First-principles data

At the PET-OMat-S (machine-learned potential) level, nickel ditelluride (NiTe2) (#205) shows a conventional cell volume of 261.1 Å³ and a number of formula units Z of 4. At the vdW-DF3-opt1 level, Ag3AsO4 (P-43n) shows a volume of the conventional unit cell of 229.6 Å³ and a number of formula units Z of 2. At the DFT-r2SCAN level, MoTi4 (#11) shows a unit cell volume (10 atoms) of 166.5 Å³. According to N12, Al2CuNi4Zn (#65) has a volume of the conventional unit cell of 183.2 Å³ and a number of formula units Z of 2. At the DFT-r2SCAN level, NbTa3 (#225) shows a cell volume V of 288.7 Å³ and a number of formula units Z of 4. According to DFT (LDA), Y2CuTe (R3m) has a unit cell volume (hexagonal axes, 12 atoms) of 299.7 Å³. According to DFT-r2SCAN, Pb3SeO6 (R-3) (remark: doubtful: two programs disagree under PBEsol) has a unit cell volume (hexagonal axes) of 438.8 Å³ and a number of atoms in the cell of 30. According to DFT-r2SCAN, Fe3Si2Y (#191) has a volume of the conventional unit cell (6 atoms) of 86.10 Å³. According to DFT-PBEsol, chalcopyrite copper indium telluride has a volume of the unit cell of 474.7 Å³ and a number of formula units Z of 4. According to DFT-r2SCAN, LaN3Ta (#14) has a volume of the conventional unit cell of 273.4 Å³ and a number of formula units Z of 4. According to PET-OMat-S+D3(BJ) (machine-learned potential), Bi3I12Sb (#146) has a cell volume (hexagonal axes, Z = 3) of 2001 Å³ and a volume per atom of 41.68 Å³. According to DFT (LDA), silicon carbide (SiC) (#51) has a cell volume V (Z = 4) of 83.40 Å³. At the DFT-r2SCAN level, Ti8Bi (I4/mmm) shows a conventional cell volume (Z = 2) of 324.7 Å³. At the rigid-ion Morse (force field) level, BaSrZr2O6 (P4/mmm) shows a volume of the conventional unit cell of 145.8 Å³ and a number of formula units Z of 1. At the r2SCAN+rVV10 level, AsI2LaMg (#156) shows a unit-cell volume of 165.2 Å³ and a number of formula units Z of 1. According to rev-vdW-DF2, vulcanite copper monotelluride (#59) has a unit cell volume (Z = 2) of 90.68 Å³. According to PET-OMAD-S (machine-learned potential), Ga4NP3 (#8) has a unit cell volume (16 atoms) of 282.9 Å³ and a volume per atom of 17.68 Å³. According to DFT-r2SCAN, O15Sr4Tc5 (#166) has a cell volume V (hexagonal axes) of 900.0 Å³ and a number of atoms in the cell of 72. At the DFT-r2SCAN level, MnNa2O2 (#66) shows a cell volume (Z = 8) of 537.6 Å³. At the RPBE level, CuPdSn2 (#58) shows a cell volume V of 164.3 Å³, a number of formula units Z of 2 and a volume per atom of 20.54 Å³. At the r2SCAN+rVV10 level, AcP2 (#9) shows a unit cell volume (Z = 16) of 1210 Å³. According to SevenNet-l3i5 (machine-learned potential), Hf3InN4 (#221) has a conventional cell volume (8 atoms) of 96.46 Å³. According to MACE-MPA-0 (machine-learned potential), α-molybdenum diboride (#191) has a volume of the conventional unit cell (Z = 1) of 26.36 Å³. According to AM05, ordered MgSe0.5Te0.5 (#156) has a unit cell volume (4 atoms) of 120.0 Å³. According to MACE-MPA-0 (machine-learned potential), Ag2Cu7 (#71) has a volume of the conventional unit cell (18 atoms) of 242.3 Å³ and a volume per atom of 13.46 Å³. At the DFT-r2SCAN level, hexagonal barium titanate (#194) shows a unit cell volume (Z = 6) of 396.3 Å³. According to PET-MAD-S 1.6+D3(BJ) (machine-learned potential), Hg2Se3TeZn2 (#6) has a cell volume of 215.6 Å³ and a number of formula units Z of 1. According to GFN1-xTB (tight binding), ordered Sn0.25Si0.375Ge0.375 (#6) has a unit cell volume of 202.2 Å³, a number of atoms in the cell of 8 and a volume per atom of 25.27 Å³. According to DFT (LDA), thortveitite-type magnesium pyrophosphate has a unit cell volume of 231.3 Å³ and a number of atoms in the cell of 22. According to PET-OMat-S (machine-learned potential), HfN3TiZr (#107) has a unit cell volume of 135.4 Å³, a number of atoms in the cell of 12 and a volume per atom of 11.29 Å³. According to DFT-r2SCAN, AgBa2O5Sb (#65) has a conventional cell volume of 291.1 Å³ and a number of atoms in the cell of 18. According to WC, Cd3HgZn2Te6 (P3m1) has a cell volume (12 atoms) of 383.0 Å³.